Crystal, Space group, Functional, Result
tavorite LiFe(SO4)F, -, r2SCAN+U, average second-order on-site IFC of Li atoms 59 N/m; average second-order on-site IFC of Fe atoms 174 N/m; average second-order on-site IFC of S atoms 1233 N/m; average second-order on-site IFC of O atoms 361 N/m; average second-order on-site IFC of F atoms 111 N/m
BaMn3Co8Sn5, "P4/mmm, tetragonal", r²SCAN, volume per atom 16.2 Å^3/atom
CsNaAg2Se2, "P-3m1, trigonal", r2SCAN+rVV10 shifted to the HSE06 gap, ordinary refractive index at 589 nm 2.86; refractive index along the c axis at 589 nm 2.47
Y2NiSn, "P2_1/m, monoclinic", r²SCAN, volume-specific absorption cross-section σ_abs/V of a small sphere in H₂O (400–700 nm) 21 μm²/μm³; volume-specific absorption cross-section σ_abs/V of a small sphere in H₂O (700–1350 nm) 5.8 μm²/μm³